Rh2Hf2AsP in P-4m2
functional: optB88-vdW
cell volume: 109.4 Å³
number of formula units Z: 1

Fe2Mn2WGe in Amm2
functional: r2SCAN+rVV10
unit cell volume: 309.6 Å³
number of atoms in the cell: 24

Fe5B3 in I4/mcm
functional: r²SCAN
cell volume V (Z = 4): 286.7 Å³

Al3Ga2SrBa2 in P63/mmc
functional: r²SCAN
conventional cell volume (16 atoms): 442.1 Å³
volume per atom: 27.63 Å³

BaMnF4 in Cmc21
functional: r2SCAN+U
volume of the conventional unit cell (Z = 4): 382.3 Å³
volume per atom: 15.93 Å³

CrNb7 in Cmmm
functional: HSE
volume of the conventional unit cell: 272.4 Å³
number of formula units Z: 2

NaCa3SbO6 in C2/c
functional: r²SCAN
cell volume V (Z = 4): 590.5 Å³
volume per atom: 13.42 Å³

MgBa2B2O6 in R-3m
functional: r²SCAN
conventional cell volume (hexagonal axes): 409.7 Å³
number of atoms in the cell: 33

FeVP in F-43m
functional: PET-OMat-S (machine-learned potential)
cell volume: 151.5 Å³
number of formula units Z: 4

C16H8F3NS3 in P-1
functional: r2SCAN+rVV10
cell volume V (Z = 2): 701.2 Å³

scheelite-type BiLiF4
functional: r2SCAN+D4
volume of the unit cell (24 atoms): 309.0 Å³

BaRaSiS4 in Pnma
functional: r2SCAN+rVV10
unit cell volume: 752.4 Å³
number of formula units Z: 4
volume per atom: 26.87 Å³

NiLiNa3TeO6 in C2
functional: r2SCAN+U
volume of the conventional unit cell: 263.0 Å³
number of formula units Z: 2

SeO2 in P212121
functional: r2SCAN+D4
unit cell volume (Z = 4): 176.2 Å³
volume per atom: 14.68 Å³

AuSr2 in Pnnm
functional: SevenNet-l3i5 (machine-learned potential)
volume of the unit cell (Z = 2): 263.9 Å³

Bi3ScSe4Cl4 in Cm
functional: rVV10
unit cell volume (24 atoms): 702.6 Å³

WGe2 in P6222
functional: r²SCAN
unit-cell volume (9 atoms): 135.6 Å³
volume per atom: 15.07 Å³

MnMg4Te4S in I-4
functional: r2SCAN+rVV10
cell volume V (20 atoms): 609.2 Å³

Ti5Al2Sn in I4/mmm
functional: r²SCAN
cell volume: 271.8 Å³
number of atoms in the cell: 16
volume per atom: 16.99 Å³

In3Li2 in P4/mmm
functional: GGA-PBEsol
unit cell volume: 407.4 Å³
number of formula units Z: 4
volume per atom: 20.37 Å³

Ni2CoPt6Zn3 in C2/m
functional: GAM
unit cell volume (Z = 2): 341.0 Å³
volume per atom: 14.21 Å³

RhAl2Se5 in Pbam
functional: r2SCAN+rVV10
unit cell volume (32 atoms): 732.2 Å³

PbAuLa in P63mc
functional: r²SCAN
volume of the conventional unit cell (Z = 2): 164.0 Å³

ordered Sn0.25Si0.75O2 in Fmm2
functional: GGA-PBE
conventional cell volume: 976.0 Å³
number of atoms in the cell: 48